- La4GdO7 (No. 166), (01-15) face: r2SCAN meta-GGA γ_surf 0.61 J m-2
- BiMnS2Cl (No. 62), (001) face, terminated by Bi over SCl, from the bulk band edges: r2SCAN meta-GGA conduction band minimum below the vacuum level 2.66 eV
- Tl2PuBrCl4 (No. 166): HSE06 hybrid DFT calculated smallest valence-to-conduction band separation at the same k-point 2.90 eV
- Sn2SeS3 (R-3m): r2SCAN meta-GGA band gap E_g neglecting spin-orbit coupling (r2SCAN) 1.13 eV
- HgAlSBr (No. 156): DFT-LDA orientationally averaged effective hole mass (harmonic average) 0.475 m_0, G_H 13.20 GPa, Hill Young's modulus E_H 33.98 GPa, second-order elastic constant C11 71.16 GPa, second-order elastic constant C12 21.23 GPa
- Ga2AlPN2 (No. 44): PET-OMAD-S (machine-learned potential) G_H 65.68 GPa, Hill Young's modulus E_H 169.7 GPa, ν (Hill average) 0.292, empirically estimated Vickers hardness 9.918 GPa, polycrystalline longitudinal elastic wave velocity v_l 7.013 km/s, speed of sound (shear waves, polycrystal) 3.802 km/s
- TaW5Mo4 (No. 123), +3% biaxial strain in the (001) plane, other dimensions held: DFT (PBEsol) (remark: doubtful) average DOS within approximately ±0.2 eV of the Fermi level 0.561 states/eV per atom
- AlP (No. 136), (001) face, 7.8 Å film: PBEsol+D3(BJ) surface ionization potential (IP) 5.96 eV